With r²SCAN+rVV10 with HSE06 band edges, we obtain for a bilayer with HfSSe on top of WTe2 (remark: unreliable, as it has next to no gap; this method failed a lab check: barrier for holes) a VBO (bottom layer relative to the top layer) of 1.372 eV.
With r²SCAN+rVV10 with HSE06 band edges, we obtain for PbFI on WSi2N4 (remark: this method failed a lab check: barrier for holes) a VBO (bottom layer relative to the top layer) of 1.265 eV.
With r²SCAN+rVV10 with HSE06 band edges, we obtain for a bilayer with MoTeSe on top of WSeTe (remark: this method failed a lab check: barrier for holes) a VBO (bottom layer relative to the top layer) of 1.015 eV.
Calculations on a bilayer with SiH on top of Sb2Te3 with r²SCAN+rVV10 with HSE06 band edges (remark: this method failed a lab check: barrier for holes) yield a VBO (bottom layer relative to the top layer) of 0.387 eV.
With r²SCAN+rVV10 with HSE06 band edges, we obtain for GeI2 on MoTe2 (remark: this method failed a lab check: barrier for holes) a VBO (bottom layer relative to the top layer) of 1.197 eV.
Calculations on MgI2 on SnSe with r²SCAN+rVV10 with HSE06 band edges (remark: this method failed a lab check: barrier for holes) yield a VBO (bottom layer relative to the top layer) of 2.13 eV.
With r²SCAN+rVV10 with HSE06 band edges, we obtain for a bilayer with InSe on top of HfNBr (remark: this method failed a lab check: barrier for holes) a VBO (bottom layer relative to the top layer) of -0.554 eV.
With r²SCAN+rVV10 with HSE06 band edges, we obtain for BiOCl on PtTe2 (remark: unreliable, as it has next to no gap; this method failed a lab check: barrier for holes) a VBO (bottom layer relative to the top layer) of 3.59 eV.
Calculations on a bilayer with InSe on top of MoS2 with r²SCAN+rVV10 with HSE06 band edges (remark: this method failed a lab check: barrier for holes) yield a VBO (bottom layer relative to the top layer) of 0.203 eV.
Calculations on MgBr2 on ZrSeS with r²SCAN+rVV10 with HSE06 band edges (remark: this method failed a lab check: barrier for holes) yield a VBO (bottom layer relative to the top layer) of 1.78 eV.
With r²SCAN+rVV10 with HSE06 band edges, we obtain for a bilayer with SnS2 on top of Bi2Se3 (remark: this method failed a lab check: barrier for holes) a VBO (bottom layer relative to the top layer) of 0.968 eV.
With r²SCAN+rVV10 with HSE06 band edges, we obtain for a bilayer with InOBr on top of ZrSeS (remark: this method failed a lab check: barrier for holes) a VBO (bottom layer relative to the top layer) of 1.69 eV.